First-principles data

hexagonal Li₃In₇ [P6₃mc, no. 186]; r2SCAN, from the optical spectrum; plasma frequency of the conduction electrons: 5.09 eV
FeSn2 [I4/mcm]; r2SCAN, from the optical spectrum; plasma frequency of the conduction electrons: 2.81 eV
cubic Mg₁₇Ga₁₂ [I-43m, no. 217]; r2SCAN, from the optical spectrum; plasma frequency of the conduction electrons: 3.98 eV